First-principles data

Q: What does PET-OMAD-S (machine-learned potential) give for simple cubic Sn?
A: The cell volume (1 atom) is 27.82 Å³.

Task: estimate the PET-OMat-S (machine-learned potential) result for HfTiN2 [Pmmn].
Answer: cell volume 85.66 Å³ and number of formula units Z 2

Q: What does r²SCAN+U give for Pu4Cl5F4 [I4/m]?
A: The cell volume is 517.1 Å³ and the number of formula units Z is 2.

Task: estimate the r²SCAN+rVV10 result for BaIrP [P2_13].
Answer: cell volume 271.8 Å³, number of formula units Z 4 and volume per atom 22.65 Å³